Calculations on Cs<sub>2</sub>NiRhS<sub>4</sub> [P2/m] ((1+1) SL) with PBEsol yield a formation energy per atom of -0.7 eV atom⁻¹.
Calculations on a nearest-neighbor H<sub>i</sub>–Al<sub>Zn</sub> pair in ZnSe with HSE06 yield an E<sub>bind</sub> (positive = bound) for Al<sub>Zn</sub>[+] + H<sub>i</sub>[+] ⇌ (Al<sub>Zn</sub>-H<sub>i</sub>)[2+] of -0.49 eV and an E<sub>bind</sub> (positive = bound) for Al<sub>Zn</sub>[+] + H<sub>i</sub>[-] ⇌ (Al<sub>Zn</sub>-H<sub>i</sub>)[0] of 1.05 eV.
Calculations on XeF2 [Fm-3m] with r2SCAN+D4 yield a V/N of 20 Å^3/atom.
With PET-OMAD-S (machine-learned potential), we obtain for TaAl [P2<sub>1</sub>/m] (remark: without LO-TO splitting) a highest Γ-point phonon frequency of 379 cm⁻¹.
With revPBE, we obtain for NaLiHSiB3O8 [P21/c] an elastic stiffness coefficient c<sub>33</sub> of 113 GPa, an elastic stiffness coefficient c<sub>44</sub> of 26.7 GPa and an elastic stiffness coefficient c<sub>66</sub> of 25.0 GPa.
With r2SCAN with HSE06 band edges, we obtain for Pm on Cd's site in CdZnS2 [Pna21] (in the growth that favours it most) a formation energy at the VBM for charge state +1 of -0.73 eV and a formation energy at the VBM for charge state 0 of 1.92 eV.
With PET-MAD-S 1.6 (machine-learned potential), we obtain for Zr<sub>Hf</sub>[0] in Hf<sub>2</sub>ZrSn<sub>2</sub>Se<sub>10</sub> [P-1] (pure-element reservoirs, 30-atom supercell) (remark: doubtful: it includes the strain energy of another functional's geometry) an energy of formation of -0.1 eV.
Calculations on In<sub>6</sub>AsPS<sub>4</sub> [C2/m] with r²SCAN yield an average nearest-neighbor distance at the 6-coordinate In site of 2.802 angstrom.